formula & space group & functional & electronic permittivity & lowest optical vibration at Γ [cm⁻¹] & highest vibration at Γ, with the longitudinal shift [cm⁻¹] & mean frequency of the polar vibrations [cm⁻¹] \\
\hline
ScSbO$_3$ & Pnma & r²SCAN & 5.72 & 87 & 672 & 204 \\